{"formula": "KSb5S8", "sg": "Pc", "xc": "HSE", "formation energy per atom [eV atom⁻¹]": -0.42}
{"formula": "Zr2Cr3Ru", "sg": "Cmcm, No. 63", "xc": "r²SCAN", "average QTAIM charge of Zr [e]": 1.28, "average QTAIM charge of Cr [e]": -0.23, "average QTAIM charge of Ru [e]": -1.87}
{"formula": "Sr2Pt", "sg": "C2/m, No. 12", "xc": "r2SCAN+rVV10", "R(450 nm) [%]": 31, "R(550 nm) [%]": 43, "R(633 nm) [%]": 50, "R(650 nm) [%]": 52}
{"formula": "SrBiO3", "sg": "C2/c, No. 15", "case": "oxygen vacancy, Wyckoff position 8f (0.18, 0.03, 0.37)", "xc": "HSE", "(2−/0) level relative to the valence band maximum [eV]": 1.08, "(2−/0) level's depth below the conduction band minimum [eV]": 0.31}
{"formula": "CrSiTe4", "sg": "C2/m, No. 12", "xc": "r2SCAN+rVV10", "E_exf per unit area [meV/Å^2]": 19.9, "E_exfol/atom [meV atom⁻¹]": 85, "rigid-layer exfoliation energy [meV/Å^2]": 26.8, "monolayer DOS at EF [per eV per atom]": 0.21, "monolayer work function [eV]": 5.26}
{"formula": "CaMgTi2O6", "sg": "C2/c, No. 15", "xc": "r²SCAN", "inverse volume compressibility [GPa]": 67.1}
{"formula": "Ba2SrMg", "sg": "P4/mmm, No. 123", "xc": "WC", "formation energy per atom [eV atom⁻¹]": -0.03}
{"formula": "CuHg2NiF8", "sg": "P-1, No. 2", "xc": "r2SCAN+U", "formation energy per atom [eV atom⁻¹]": -1.80}
{"formula": "Ta2MoO8", "sg": "Cmm2", "case": "at 5 GPa", "xc": "GLLB-SC", "direction-averaged hole mass mh (harmonic mean) [m_e]": 2.599}
{"formula": "HfMn4Ga", "sg": "F-43m, No. 216", "xc": "r²SCAN", "smallest manganese–manganese separation d_min [Å]": 2.45, "NN Mn–Ga separation [Å]": 2.90, "NN Hf–Mn separation [Å]": 2.91}
{"formula": "SnMo2O8", "sg": "P2/c, No. 13", "xc": "the study of doping limits (r2SCAN, against HSE06's band edges)", "n-type Fermi-level pinning position below the conduction band edge [eV]": 0.12, "p-type doping limit above the VBM [eV]": 2.15}
{"formula": "TlSeS", "sg": "C2", "xc": "r2SCAN+rVV10", "formation energy per atom [eV atom⁻¹]": -0.21}
{"formula": "CaZn3Te4", "sg": "P-4m2, No. 115", "xc": "MS-B86bl", "formation energy per atom [eV atom⁻¹]": -0.64}
{"formula": "UReB3", "sg": "P63/mmc, No. 194", "case": "+2.4% equibiaxial strain in (0001)", "xc": "SevenNet-l3i5 (machine-learned potential)", "strain-induced change in total energy [meV atom⁻¹]": 21.82, "average in-plane normal stress (+ tensile, − compressive) [GPa]": 12.60}
{"formula": "PrUO4", "sg": "R-3m, No. 166", "xc": "r2SCAN+U", "remark": "4f levels left out", "formation energy relative to the convex hull [meV atom⁻¹]": 0.0, "mass per unit volume [g/cm^3]": 8.86, "total magnetic moment without the 4f contribution [μB per formula unit]": 0.00}
{"formula": "Ba2EuTaO6", "sg": "R-3, No. 148", "xc": "r²SCAN", "effective DOS Nv (T = 300 K) [per cm³]": 1.6e+20, "splitting between the top valence band and the next same-spin band [eV]": 0.00, "absolute energy difference between the majority- and minority-spin VBMs [eV]": 0.73}
{"formula": "Sc4GaSnC2", "sg": "P-6m2", "xc": "r²SCAN", "principal component of the electric field gradient at the gallium site [×10²¹ V/m²]": -20.6, "electric field gradient asymmetry η at the gallium nucleus": 0.00, "magnitude of e²qQ/h at the Ga site [MHz]": 85.0, "maximum gallium nuclear quadrupole resonance (NQR) frequency [MHz]": 42.5, "principal component of the electric field gradient at the tin site [×10²¹ V/m²]": -38.8, "electric field gradient asymmetry η at the tin nucleus": 0.00}
{"formula": "barium metasilicate", "sg": "C2/c, No. 15", "xc": "r²SCAN", "average QTAIM charge of Ba [e]": 1.66, "average QTAIM charge of Si [e]": 3.30, "average QTAIM charge of O [e]": -1.65}
{"formula": "Ca10(O2)(PO4)6", "sg": "P-3", "xc": "r²SCAN", "G [GPa]": 49.5, "modulus of elasticity in tension [GPa]": 127, "Poisson's ratio": 0.28, "mass per unit volume [g/cm^3]": 3.22, "inverse volume compressibility [GPa]": 94.4, "universal elastic anisotropy index": 0.06}
{"formula": "AgBiS2", "sg": "C2/c", "xc": "r²SCAN", "valence-band separation Ev1 − Ev2 [eV]": 0.00}
{"formula": "LaMg2Pd2", "sg": "I4/mmm, No. 139", "xc": "r²SCAN", "single-crystal elastic constant C11 [GPa]": 94.6, "single-crystal elastic constant C12 [GPa]": 60.4, "single-crystal elastic constant C13 [GPa]": 61.5, "single-crystal elastic constant C33 [GPa]": 113, "single-crystal elastic constant C44 [GPa]": 15.4, "single-crystal elastic constant C66 [GPa]": 26.8}
{"formula": "olivine-type LiInGeO4", "xc": "r²SCAN", "Fröhlich α (electrons)": 1.64, "stabilisation energy of the electron polaron [meV]": 110, "electron polaron effective mass [m_e]": 0.47, "Fröhlich polaron coupling constant for holes": 4.67, "hole polaron binding energy [meV]": 331, "averaged LO-phonon energy ELO [meV]": 66}
{"formula": "triclinic La2W2O9", "case": "start: r²SCAN", "xc": "G0W0 from r2SCAN", "G0W0-corrected r2SCAN minimum direct band gap [eV]": 4.93, "r2SCAN-based G0W0 direct–fundamental gap difference [eV]": 0.00}
{"formula": "BaSeF6", "sg": "R-3m, No. 166", "case": "(11-20) surface, top layer 2 F, then BaSeF2, from the bulk band edges", "xc": "HSE", "surface EA [eV]": 2.05}